DFT results

formula; space group; theory; result
In₂Hf₂O₇ (indium hafnium oxide); C2/m; PBEsol; volume of the unit cell (22 atoms) 329.0 Å³
intermetallic LaZrAl₈; C2/m; r²SCAN; "volume of the unit cell 392.0 Å³; number of atoms in the cell 20"
MnPtO4; P2/m; r2SCAN+U; "volume of the unit cell (6 atoms) 60.60 Å³; volume per atom 10.10 Å³"
intermetallic TiAuZnGa; Pmmm; PBEsol; "volume of the unit cell 61.37 Å³; number of atoms in the cell 4"
Pb2HgSSe2; P3m1; PBEsol; "volume of the unit cell 200.5 Å³; number of atoms in the cell 6; volume per atom 33.42 Å³"
β-Hf; -; LAK; "volume of the unit cell 46.91 Å³; number of atoms in the cell 2"
P₄O₇Se; P-1; r2SCAN+rVV10; volume of the unit cell (24 atoms) 374.4 Å³
InAlP₂ (indium aluminum phosphide); Pmc2₁; PBE+D3; "volume of the unit cell 185.2 Å³; number of formula units Z 2"
Nb5Mn; Cmmm; PBEsol; "volume of the unit cell (Z = 2) 194.9 Å³; volume per atom 16.24 Å³"
BaNiSi (barium nickel silicide); P4/nmm; PBEsol; "volume of the unit cell 154.5 Å³; number of formula units Z 2"
Ga₂AlPAs₂; Cm; PBEsol; "volume of the unit cell 262.7 Å³; number of formula units Z 2; volume per atom 21.89 Å³"
intermetallic Pd₅Au₂Bi; I4/mmm; r2SCAN+rVV10; volume of the unit cell (Z = 2) 263.7 Å³
wurtzite BeTe; -; MACE-MPA-0+D3(BJ) (machine-learned potential); volume of the unit cell (Z = 2) 89.85 Å³
GaP (gallium phosphide); R-3m; r²SCAN; "volume of the unit cell (hexagonal axes, Z = 6) 243.8 Å³; volume per atom 20.32 Å³"
BaSrPdGa; R3m; r2SCAN+rVV10; volume of the unit cell (hexagonal axes, 12 atoms) 429.9 Å³
CdZnS2; P-4m2; PBEsol; "volume of the unit cell 87.48 Å³; number of formula units Z 1"
intermetallic LaY₂Zr; R3m; r²SCAN; "volume of the unit cell (hexagonal axes) 374.5 Å³; number of atoms in the cell 12; volume per atom 31.21 Å³"
NbMoAs₂S₄; P2₁/c; r²SCAN; volume of the unit cell (Z = 4) 669.8 Å³
MnF₅ (manganese fluoride); P2₁; r2SCAN+rVV10; "volume of the unit cell 295.4 Å³; number of atoms in the cell 24"
CaIrGe3; I4mm; PET-OMat-S (machine-learned potential); "volume of the unit cell 200.5 Å³; number of formula units Z 2"
Ba2CaTe3; P-3m1; PBEsol; volume of the unit cell (6 atoms) 228.7 Å³
CsZr2Cl9; R3m; r2SCAN+rVV10; volume of the unit cell (hexagonal axes, Z = 3) 1234 Å³
MgTa₂O₄ (magnesium tantalum oxide); Pnnm; r²SCAN; volume of the unit cell (14 atoms) 155.3 Å³
HfS2; Pa-3; PET-MAD-S 1.6+D3(BJ) (machine-learned potential); "volume of the unit cell (Z = 4) 244.0 Å³; volume per atom 20.34 Å³"
CrTiVN3; P-3m1; PET-OMat-S (machine-learned potential); "volume of the unit cell (12 atoms) 108.4 Å³; volume per atom 9.032 Å³"
Rb₄Cu₂HgO₄ (rubidium copper mercury oxide); C2/m; r2SCAN+U; "volume of the unit cell 1001 Å³; number of formula units Z 4"
Cu2ZnGeS3Te; Cm; PET-OMat-S (machine-learned potential); "volume of the unit cell 336.1 Å³; number of formula units Z 2"
MgGa₂Se₄ (magnesium gallium selenide); Pbam; r2SCAN+rVV10; "volume of the unit cell 341.9 Å³; number of formula units Z 2"
Ga₂Se₃ (gallium selenide); P6₁; PET-OMat-S (machine-learned potential); volume of the unit cell (30 atoms) 791.1 Å³
ZrCrAs₂ (zirconium chromium arsenide); P6₃mc; r²SCAN; "volume of the unit cell 148.7 Å³; number of atoms in the cell 8"
Lu3InSe6; Pm; r2SCAN+rVV10; "volume of the unit cell 485.6 Å³; number of atoms in the cell 20"
MgZn₃Se₄ (magnesium zinc selenide); Pm; vdW-DF2; "volume of the unit cell 209.8 Å³; number of formula units Z 1"